compound, symmetry, system, method, result
SrZnF4, I41/a, "Sr vacancy, in the growth that favours it most", r2SCAN with HSE06 band edges, formation energy in the +2 charge state with the Fermi level at the valence band maximum 4.75 eV; formation energy in the 0 charge state with the Fermi level at the valence band maximum 4.28 eV; formation energy in the -1 charge state with the Fermi level at the valence band maximum 5.41 eV; formation energy in the -2 charge state with the Fermi level at the valence band maximum 6.71 eV
orthorhombic BaBeS2, Ama2, -, r2SCAN, V/N 24.4 Å3/atom